| Formula | Space group | Method | Result |
|---|---|---|---|
| Ba2Si3O8 | P21/c | hybrid DFT (HSE06) | calculated smallest direct band-gap energy Eg,dir 6.30 eV; calculated Eg^SOC 6.30 eV |
| Ca2Bi | I4/mmm, no. 139 | hybrid DFT (HSE06) | calculated smallest direct band-gap energy Eg,dir 0.69 eV; calculated Eg^SOC 0.45 eV; calculated direct band gap with SOC 0.70 eV |